DFT results

Q: What does r2SCAN meta-GGA give for LiCe4S5 in I4/m?
A: The E_above_hull is 19 meV/atom, the cohesive energy per atom is 5.45 eV atom⁻¹, the D(E_F) is 0.54 per eV per atom, the Sommerfeld parameter γ from the bare DOS at E_F is 12.7 mJ/(mol K²) and the ρ is 5.07 g/cc.

Q: What does r2SCAN meta-GGA give for tetragonal SnMnCa in P4/nmm, tetragonal?
A: The C_V,m at 50 K is 25.8 J/(mol K), the C_V,m at 100 K is 53.4 J/(mol K), the C_V,m at 200 K is 68.4 J/(mol K), the C_V,m at 298 K is 71.7 J/(mol K), the C_V,m at 600 K is 74.1 J/(mol K) and the C_V,m at 1000 K is 74.7 J/(mol K).

Task: estimate the r2SCAN meta-GGA result for tetragonal Pt6PdHf in P4/mmm, tetragonal.
Answer: E_above_hull 0.0 meV/atom, cohesive energy per atom 6.18 eV atom⁻¹, D(E_F) 0.85 per eV per atom, Sommerfeld parameter γ from the bare DOS at E_F 16.08 mJ/(mol K²), ρ 19.32 g/cc and E_form (SOC) -0.595 eV atom⁻¹

Task: estimate the PET-OMAD-S (machine-learned potential) result for tetragonal ordered In0.8Al0.2As in I-4m2, tetragonal.
Answer: lowest optical-branch frequency at the BZ center (negative for an imaginary mode) 42.51 1/cm, orientation-averaged linear thermal expansion coefficient α_L(300 K) 4.294 ppm/°C, mode-averaged Grüneisen parameter at room temperature 0.491, constant-pressure heat capacity at room temperature 47.14 J/(mol K) and entropy at 298.15 K 76.20 J/(mol K)